| Crystal | Space group | System | Method | Result |
|---|---|---|---|---|
| In2ZnCu2S5 | Cm | - | Boltzmann equation in r2SCAN | isotropic average of the lattice thermal conductivity tensor at 300 K (Boltzmann transport, r2SCAN meta-GGA) 8.17 W m⁻¹ K⁻¹; smallest principal value of the lattice thermal conductivity tensor at 300 K from the Boltzmann transport equation with r²SCAN 7.78 W m⁻¹ K⁻¹; anisotropy factor κ_lat(max)/κ_lat(min) at T = 300 K from the BTE with the r2SCAN meta-GGA 1.12; average phonon linewidth-to-frequency ratio at 300 K from the Boltzmann transport equation with r2SCAN 2.14 %; wave-like tunneling fraction of the lattice thermal conductivity at 300 K from the Boltzmann transport equation with r2SCAN 1.65 % |
| Sb2O3F4 | C2/c | - | DFT-r2SCAN | volume per atom 13.2 Å3/atom |
| Au2BaSiSe4 | I222 | - | r2SCAN+rVV10 | electron effective mass for density of states calculations 0.28 m_0; conduction band effective density of states N_c at 300 K 3.6e+18 cm^-3; energy offset of the second conduction band from the first 1.77 eV; valence-band hole effective mass 0.42 m_0; density of states effective mass of holes 0.56 m_0; hole effective density of states (Nv) at 300 K 1e+19 cm^-3 |
| InPdTi6 | Pm-3 | neutral palladium monovacancy, 32-atom cell | DFT-HSE06 | density of states N(E) averaged over approximately E_F ± 0.4 eV 0.759 states/eV per atom |